DFT results

With r2SCAN+rVV10, we obtain for rhombohedral Sc2PTe2 in #166 an ε1 at 633 nm of 1.5 and an ε″(633 nm) of 6.5.

Calculations on spinel ZnMn2O4 with r2SCAN+U, harmonic (remark: with Born charges and ε∞ in PBEsol+U) yield a highest zone-center phonon frequency with LO-TO splitting of 690 cm^-1.